{"formula": "Y₆SeO₁₂", "sg": "R3̄, No. 148", "xc": "r²SCAN", "C15 [GPa]": 2.6}
{"formula": "LiSrAs", "sg": "Pnma, No. 62", "xc": "r²SCAN", "C44 [GPa]": 42.5, "C55 [GPa]": 30.9, "C66 [GPa]": 39.5}
{"formula": "AgMgVO4", "sg": "Pnma", "xc": "r²SCAN", "C44 [GPa]": 29.2, "C55 [GPa]": 48.8, "C66 [GPa]": 39.7}
{"formula": "ZnPt3O8", "sg": "R-3m", "xc": "r2SCAN+rVV10", "C11 [GPa]": 304, "C12 [GPa]": 110, "C13 [GPa]": 39.2, "C33 [GPa]": 59.1, "C44 [GPa]": 16.1, "C14 [GPa]": 4.9}
{"formula": "RbPdAlF₆", "sg": "Pnma, No. 62", "xc": "r²SCAN", "C11 [GPa]": 52.1, "C12 [GPa]": 14.8, "C13 [GPa]": 26.9, "C22 [GPa]": 119, "C23 [GPa]": 31.1, "C33 [GPa]": 76.8}
{"formula": "TlCoCl3", "sg": "Pbca", "xc": "r2SCAN+U", "C44 [GPa]": 10.3, "C55 [GPa]": 3.4, "C66 [GPa]": 4.0}
{"formula": "Ru2AsP3", "sg": "Pm", "xc": "r²SCAN", "C46 [GPa]": -1.2}
{"formula": "Gd₄Zr₃O₁₂", "sg": "P1̄, No. 2", "xc": "r²SCAN", "C45 [GPa]": 3.4, "C46 [GPa]": 1.9, "C56 [GPa]": 7.0}
{"formula": "K₂MnP₂S₆", "sg": "P2₁/c, No. 14", "xc": "r2SCAN+rVV10", "C46 [GPa]": 1.6}
{"formula": "La₈Ir₂Pt₃", "sg": "C2/m, No. 12", "xc": "r²SCAN", "C46 [GPa]": 1.2}
{"formula": "AuSbF₆", "sg": "P1̄, No. 2", "xc": "r²SCAN", "C11 [GPa]": 22.3, "C12 [GPa]": 9.3, "C13 [GPa]": 18.9, "C22 [GPa]": 19.5, "C23 [GPa]": 12.7, "C33 [GPa]": 43.4}
{"formula": "SeS2", "sg": "C2", "xc": "r2SCAN+rVV10 and r2SCAN", "C44 [GPa]": 16.2, "C55 [GPa]": 11.7, "C66 [GPa]": 5.8, "C15 [GPa]": -3.9, "C25 [GPa]": 5.7, "C35 [GPa]": -2.8}